Simulation summary

Tl₄C₂Se₅S (space group P1) was studied in mBEEF (remark: doubtful: it includes the strain energy of another functional's geometry), where its excess enthalpy over a mechanical mixture of C2/c Tl₂CS₃ and C2/c Tl₂CSe₃ equals -2.193 meV per atom.